Calculated properties

| compound | symmetry | method | result |
|---|---|---|---|
| La$_3$Co$_4$Ga$_4$ | Immm | DFT (PBE) | unit-cell volume 423.3 Å³; number of formula units Z 2; volume per atom 19.24 Å³ |
| Rb$_2$LiCuCl$_6$ | P-3m1 | r2SCAN+rVV10 | unit-cell volume 241.6 Å³; number of formula units Z 1; volume per atom 24.16 Å³ |
| AlInP2 | P-4m2 | GFN1-xTB (tight binding) | unit-cell volume 95.04 Å³; number of atoms in the cell 4; volume per atom 23.76 Å³ |
| BeCu2I4 | I-42m | r2SCAN meta-GGA | unit-cell volume (Z = 2) 415.9 Å³ |
| NaAsSe$_3$ | P2$_1$ | r2SCAN+rVV10 | unit-cell volume 269.1 Å³; number of atoms in the cell 10 |
| Cs$_2$Ag$_2$HfSe$_4$ | C222 | DFT-LDA | unit-cell volume (18 atoms) 522.4 Å³; volume per atom 29.02 Å³ |
| SrMgIn2 | Fm-3m | HSE06 hybrid DFT | unit-cell volume 443.3 Å³; number of atoms in the cell 16 |
| rhombohedral La2IrI2 | R-3m | r2SCAN meta-GGA | unit-cell volume (hexagonal axes, 15 atoms) 539.7 Å³ |
| PbTa$_2$O$_6$ | R-3m | r2SCAN meta-GGA | unit-cell volume (hexagonal axes) 1098 Å³; number of formula units Z 9 |
| CaRh$_2$Be$_2$ | I4/mmm | r2SCAN meta-GGA | unit-cell volume (Z = 2) 148.5 Å³ |
| TcO(SO$_4$) | C2/c | r2SCAN meta-GGA | unit-cell volume 351.7 Å³; number of formula units Z 4 |
| Pt$_6$In | P6$_3$/m | r2SCAN meta-GGA | unit-cell volume (Z = 2) 223.0 Å³; volume per atom 15.93 Å³ |
| Y2NiZn | Fm-3m | SOGGA | unit-cell volume (16 atoms) 319.3 Å³ |
| Sr$_7$SnNb$_{16}$O$_{32}$ | Cm | r2SCANh | unit-cell volume 1491 Å³; number of atoms in the cell 112 |
| fluorite MgF2 | Fm-3m | DFT (PBE) | unit-cell volume 123.8 Å³; number of atoms in the cell 12 |
| MgGe$_4$Se$_2$ | R-3m | r2SCAN+rVV10 | unit-cell volume (hexagonal axes) 485.9 Å³; number of atoms in the cell 21 |